Calculated properties

B(tBu)(SMe)2, 280 °C by B3LYP-D3(BJ) saddle energies with OrbMol vibrations in transition-state theory and a hole-coating simulation => log10 of the exposure that coats the hole, in Pa·s 6.21